amorphous Si0.9Hf0.1O2 on 4H-SiC was studied in r2SCAN with hybrid band edges (remark: a learned potential made the glass), where its valence band offset (hole barrier) equals 3.565 eV.
Rb2CdZn2S4 (C2/m) was studied in r2SCAN+rVV10, where its 3p orbital population per S atom (occupied states) equals 5.3 and its DOS-weighted average of E − E_VBM over occupied S 3p states equals -2.19 eV.
Within r2SCAN+rVV10, orthorhombic PdSi(101) on an orthorhombic Sb2Se3(101) substrate is found to have a shortest interatomic distance across the interface of 2.32 Å and an interfacial dipole of -0.11 eV.
Within r2SCAN+rVV10, 1L Bi2Se3 supported on Nb2CS2 is found to have a rigid work of separation of 0.278 J/m^2, a sheet-to-surface distance of 3.29 Å, a contact work function of 5.62 eV and a vacuum level with the sheet relative to that without it of -0.121 eV.
amorphous Al0.9Si0.1O0.34N0.8 on GaN was studied in r2SCAN with hybrid band edges (remark: a learned potential made the glass; this method failed a lab check: barrier for electrons), where its conduction band offset (insulator relative to the semiconductor) equals 1.682 eV.
SrCu2GeSe4 (P3121) was studied in r2SCAN+rVV10, where its Wulff-averaged surface energy equals 0.58 J/m^2, its percentage area of the main crystallographic form in the equilibrium habit equals 37 %, its Wulff shape flatness equals 1, its elongation of the equilibrium crystal shape equals 1, its sphericity of the equilibrium crystal shape equals 0.94 and its E_form (5 nm NP) equals -0.687 eV per atom.
Within r2SCAN and HSE06, La13Gd3O24 (C2) is found to have a C44 of 53.8 GPa, a C55 of 35.9 GPa, a C66 of 50.5 GPa, a C15 of -0.4 GPa, a C25 of -0.1 GPa and a C35 of -0.5 GPa.
Within r2SCAN meta-GGA, La3BeInS7 (P63) is found to have a one-dimensional r.m.s. amplitude of vibration of lanthanum atoms at 0 K of 0.039 Å, a one-dimensional r.m.s. amplitude of vibration of beryllium atoms at 0 K of 0.071 Å, a one-dimensional r.m.s. amplitude of vibration of indium atoms at 0 K of 0.038 Å and a one-dimensional r.m.s. amplitude of vibration of sulfur atoms at 0 K of 0.053 Å.
Ba2YTiO6 (Fm-3m) was studied in r2SCAN meta-GGA, where its site-averaged O spin moment (incl. induced contributions) equals 0.17 μB.
the V4AlSe8 (001) surface (F-43m) (5.0 Å thick film) was studied in PET-OMat-S (machine-learned potential), where its E_surf equals 0.23 J/m^2.
Rb4CeO4 (P-1) was studied in r2SCAN meta-GGA, where its hull distance equals 0.0 meV atom⁻¹, its cohesive energy equals 4.11 eV per atom and its density equals 4.11 g/cm^3.
Within r2SCAN+U, Li5UO5 (C2/m) is found to have a magnetic moment per atom of 0.00 μB/atom.
MgAm2VO6 (C2/m) was studied in r2SCAN+U, where its effective density of states for holes at T = 300 K equals 3e+20 per cm³, its energy separation to the next valence band of the same spin equals 0.02 eV and its ΔE to VB top of opposite spin equals 2.01 eV.
YPdGe (Imm2) was studied in r2SCAN meta-GGA (remark: metallic, and in good metals electrons carry most of the heat), where its B/G equals 2.10, its longitudinal sound velocity equals 4.82 km/s, its transverse sound velocity equals 2.60 km/s, its average acoustic velocity equals 2.90 km/s, its Debye temperature TD equals 321 K and its κ_min equals 0.77 W m⁻¹ K⁻¹.
Ba2Al7Sn (P-4m2) was studied in r2SCAN meta-GGA, where its imaginary part of the interband dielectric function at 0.5 eV equals 22, its imaginary part of the interband dielectric function at 0.75 eV equals 26, its imaginary part of the interband dielectric function at 1 eV equals 25, its imaginary part of the interband dielectric function at 1.25 eV equals 25, its imaginary part of the interband dielectric function at 1.5 eV equals 27 and its imaginary part of the interband dielectric function at 2 eV equals 30.
Within DFT (PBEsol), nitrogen-site carbon (next to 2 In and 4 Sc) in YSc2In3N6 (Pmmm) (1 of 12 replaced) is found to have a substitution energy of 3.60 eV.
ScIrGa2 (Cmcm) was studied in PET-MAD-S 1.6 (machine-learned potential), where its mean atomic volume equals 16.7 Å3/atom.
Within r2SCAN meta-GGA, Ca3Sc2Si3O12 garnet is found to have an optical permittivity ε_opt of 3.33, an ionic contribution to the dielectric constant of 7.47, a refractive index of 1.82, a Δn of 0.000, a R (below Eg) of 0.085 and an electronic polarizability of 23.9 Å³ per formula unit.
Cadmium-site holmium in Mg2Cd3TeS4 (I-4m2) (2a site at x = 0, y = 0, z = 0, growth conditions giving the lowest defect formation energy) was studied in r2SCAN+rVV10 with HSE06 band edges, where its defect formation energy of the +1 charge state for EF at the valence band edge equals 0.14 eV and its defect formation energy of the 0 charge state for EF at the valence band edge equals 1.88 eV.
La3YV4O16 (C222) was studied in r2SCAN meta-GGA, where its average on-site force constant of La equals 203 N/m, its average on-site force constant of Y equals 168 N/m, its average on-site force constant of V equals 806 N/m and its average on-site force constant of O equals 229 N/m.
A random alloy of Zn0.633Sn0.367O (P63mc) was studied in r2SCAN meta-GGA (remark: The cell didn't keep the structure that is given, since its atoms moved up to 1.8 Å from their sites, the atoms of one kind of site moved 0.42 Å together and it was strained by 6%, so its values are those of a distorted form), where its mean atomic volume equals 14.2 Å3/atom.
Within HSE06 hybrid DFT, W3MoTe2Se4S2 (P3m1) is found to have a theoretical SOC-corrected band gap of 0.00 eV.
Within SCAN, TlZn2I5 (C2) (fixed CsZn2I5 cell) (remark: doubtful) is found to have a hole eff. mass (directional harmonic avg.) of 1.821 m₀.
Within r2SCAN meta-GGA, Lu2Si2O7 (P21/c) is found to have a one-dimensional r.m.s. amplitude of vibration of lutetium atoms at 0 K of 0.030 Å, a one-dimensional r.m.s. amplitude of vibration of silicon atoms at 0 K of 0.039 Å and a one-dimensional r.m.s. amplitude of vibration of oxygen atoms at 0 K of 0.056 Å.